First-principles data

According to r2SCAN+rVV10, a Ho7I12Pt(10-10) slab (space group R-3, rhombohedral) (outermost layer I, subsurface I, I, Ho, I, Ho, I, I, Ho and HoPt) (remark: 4f levels left out) has a direction-averaged surface stress (tensile positive) of 0.0 N/m. At the DFT (PBEsol) level, v_Zr^0 (next to 2 Bi, 3 Ga and 10 Zr) in Bi3Ga3Zr10 (space group P-62m, hexagonal) (calculated in a cell of 32 atoms) shows a DOS within ~0.4 eV of EF of 0.676 states/eV per atom.